Task: estimate the hybrid DFT (HSE06) result for BeHgSe5Zn3 (C222) (C2-type order, 40% pairs of dissimilar atoms) (remark: doubtful: a label or description may not fit the structure that was computed).
Answer: relative energy vs. the Imm2 ordering with 40% heteroatomic pairs 0.748 meV/atom

Q: What does DFT (PBEsol) give for CdTe6Zn5 (P3m1) (remark: doubtful)?
A: The ⟨ε_∞⟩ is 9.012 and the mean long-wavelength refractive index is 3.002.

Q: What does r²SCAN+D3(BJ) give for Mo2ReS8V (Imm2) (+2.4% (010) biaxial strain, out-of-plane dimension fixed)?
A: The E_strain is 17.16 meV/atom and the mean in-plane stress σ_∥ (positive = tensile) is 6.379 GPa.

Task: estimate the r²SCAN with HSE06 band edges result for a S_O center in O9P2Ti2 (P-1) (on the 2i (0.13, 0.78, 0.98) site).
Answer: double donor level (2+/+) above E_v 1.46 eV, double donor level (2+/+) below E_c 3.34 eV, donor level (+/0) above E_v 1.77 eV and donor level (+/0) below E_c 3.03 eV

Q: What does r²SCAN+U give for Ba2CoH6O6 (P21/c)?
A: The AFM ordering temperature (T_N) is 2.1 K, the magnetic ordering temperature in the mean-field approximation is 3.2 K, the Weiss temperature is -6.0 K, the magnon energy bandwidth is 0.78 meV, the maximum magnon velocity is 0.51 km/s and the minimum magnon velocity v_min is 0.19 km/s.

Task: estimate the DFT (r2SCAN) result for Fe13Si3 (Amm2).
Answer: B_0 175 GPa

Task: estimate the hybrid DFT (HSE06) result for a C_i center in amorphous O0.6Al0.4 (remark: this method missed its lab check; a learned potential made the glass; only 3 of 6 sites gave a value).
Answer: σ of the vertical level E − E_V over sites, q = +1 → 0 1.02 eV

Q: What does r²SCAN+U shifted to the HSE06 gap give for KLaFeAmO6 (F-43m)?
A: The long-wavelength index of refraction is 2.36, the electronic part of the relative permittivity (ε_el) is 5.58, the refractive index n (λ = 589 nm) is 2.52, the direct absorption edge (α = 1 μm⁻¹) is 2.88 eV, the calculated blueshift of the absorption onset from the bandgap is 0.46 eV and the direct absorption edge (α = 10 μm⁻¹) is 3.42 eV.

Q: What does r²SCAN+SOC give for α-AgS2Sb (C2/c)?
A: The number density of carriers of each sign without doping at 900 K is 1.9e+16 cm^-3.

Task: estimate the DFT (r2SCAN) result for AlCaGa (P4/nmm).
Answer: calculated E_g 0.00 eV

Q: What does DFT (r2SCAN) give for ZnAl2Se2S2 (C2)?
A: The max. longitudinal piezo coefficient e is 0.16 C/m2, the maximum longitudinal piezoelectric strain coefficient is 1.9 pC/N, the largest shear piezoelectric strain coefficient is 3.3 pC/N, the magnitude of the piezoelectric charge constant under hydrostatic pressure is 0.1 pC/N, the maximum longitudinal piezoelectric voltage coefficient is 26.9 mV m/N and the (k_t²)_max is 0.3 %.

Task: estimate the r²SCAN+rVV10 with HSE06 band edges result for a N_Se center in B1 BaSe (optimal growth conditions for forming the defect).
Answer: formation energy in the +2 charge state with the Fermi level at the valence band maximum 0.51 eV, formation energy in the 0 charge state with the Fermi level at the valence band maximum 1.81 eV and formation energy in the -1 charge state with the Fermi level at the valence band maximum 3.55 eV

Task: estimate the hybrid DFT (HSE06) result for n-type conduction in AgPrSn (P63mc).
Answer: peak relaxation-time-normalized power factor at 300 K 3.0 ×10¹⁰ W/(m K² s), peak relaxation-time-normalized power factor at 600 K 10 ×10¹⁰ W/(m K² s) and peak relaxation-time-normalized power factor at 900 K 16 ×10¹⁰ W/(m K² s)

Task: estimate the r²SCAN+rVV10 result for amorphous Al0.92Sc0.08O1.5 (remark: a learned potential made the glass).
Answer: mass density 3.200 g/cm³, elastic modulus 156 GPa, ⟨CN_cation⟩ 4.65, average bond distance 1.837 Å and energy of formation from the elements -3.27 eV/atom

Q: What does r²SCAN+U give for Ba2MnNbO6 (Pnma)?
A: The principal EFG component V_zz at the Ba site is 2.47 ×10²¹ V/m², the η_Q(Ba) is 0.69, the modulus of the barium nuclear quadrupole coupling e²Qq/h is 14.1 MHz, the maximum barium nuclear quadrupole resonance (NQR) frequency is 7.60 MHz, the principal EFG component V_zz at the Mn site is -2.74 ×10²¹ V/m² and the η_Q(Mn) is 0.30.

Q: What does DFT (r2SCAN) give for MgAu14Zn (P4/mmm)?
A: The ε_2^inter(3 eV) is 9.1 and the ε_2^inter(5 eV) is 4.4.

Q: What does DFT (r2SCAN) give for Ir2Si3Y3 (Cmcm)?
A: The ρ is 8.03 g/cm³, the formation energy ΔE_cp relative to the most competing phases is 9 meV/atom, the cohesive energy of the solid is 6.15 eV/atom and the D(E_F) is 0.45 per eV per atom.

Task: estimate the r²SCAN+SOC result for BaCu2SiS4 (I222).
Answer: Seebeck coefficient S_a of the undoped material at 900 K -370 μV/K, S_b (undoped, 900 K) 133 μV/K and undoped thermopower at 900 K with ∇T along c -324 μV/K

Task: estimate the DFT (r2SCAN) result for CaGe3Mn (P63/mmc).
Answer: lightness in the CIE L*a*b* color space 79, colour parameter a* -2, yellowness (b*) 2 and C*_ab 3

Task: estimate the DFT (r2SCAN) result for S2SnTa (10-11) (P63/mmc) (Sn-terminated, with S beneath).
Answer: work function φ 4.33 eV

Task: estimate the r²SCAN+SOC result for Sc2CoPd (P4/mmm).
Answer: spin part of the magnetisation 0.12 T

Task: estimate the LAK result for K2PRb (Fm-3m).
Answer: calculated direct gap E_g^dir 1.82 eV and calculated energy gap including spin-orbit interaction 1.74 eV

Task: estimate the r²SCAN+SOC result for p-type conduction in β-OPPrZn (R-3m).
Answer: peak relaxation-time-normalized power factor at 300 K 9.7 ×10¹⁰ W/(m K² s), peak relaxation-time-normalized power factor at 600 K 21 ×10¹⁰ W/(m K² s) and peak relaxation-time-normalized power factor at 900 K 30 ×10¹⁰ W/(m K² s)

Q: What does hybrid DFT (HSE06) give for InGa2AlSb2As2 (Cm) (-2% uniaxial strain along [001])?
A: The wavenumber of the lowest-lying optical phonon at the Brillouin zone centre (negative if imaginary) is 50.16 cm-1.